DFT results

EAM (force field) run on Ag7Cu [Fm-3m] finished: unit cell volume = 527.4 Å³, number of formula units Z = 4
LAK run on A15 Nb3Sn [Pm-3n] finished: cell volume = 158.1 Å³, number of formula units Z = 2
PBEsol run on Lu6STe2 [C2/m] finished: unit cell volume (18 atoms) = 477.5 Å³
LDA run on Ba2NbSe6Ti [P-3m1] finished: conventional cell volume (Z = 1) = 245.3 Å³
r2SCAN run on Cs6MoO12W2 [Fddd] finished: volume of the conventional unit cell = 4215 Å³, number of formula units Z = 8
r2SCAN run on B4GaTa3 [Pmmn] finished: conventional cell volume (Z = 2) = 173.9 Å³
r2SCAN run on Pd2SnY [P63/mmc] finished: conventional cell volume (8 atoms) = 161.1 Å³, volume per atom = 20.14 Å³
r2SCAN+D3(BJ)-ATM run on Ag2ScF5 [Immm] finished: unit cell volume = 227.9 Å³, number of atoms in the cell = 16
r2SCAN run on AlCO2N [C2/c] finished: unit-cell volume = 377.2 Å³, number of formula units Z = 8
PBEsol run on AlGa3S2Te4 [P1] finished: conventional cell volume = 280.7 Å³, number of formula units Z = 1
HSEsol run on LiO3V [R3c] finished: volume of the conventional unit cell (hexagonal axes, Z = 6) = 274.5 Å³
r2SCAN run on GeHgSe [P21/m] (remark: doubtful: it relaxed to a cell whose proportions differ from the given one's by over 8%) finished: volume of the conventional unit cell (Z = 2) = 158.0 Å³
SevenNet-l3i5 (machine-learned potential) run on La2O6RuSr [R-3] finished: conventional cell volume (hexagonal axes) = 461.6 Å³, number of atoms in the cell = 30, volume per atom = 15.39 Å³
r2SCAN run on BaCaZr2O6 [Imm2] finished: unit cell volume (20 atoms) = 279.6 Å³
r2SCAN+rVV10 run on Ag2BrCl [P4/mmm] finished: unit cell volume = 88.92 Å³, number of formula units Z = 1
MACE-MPA-0 (machine-learned potential) run on CHf4N [Cmmm] finished: cell volume V (Z = 2) = 191.6 Å³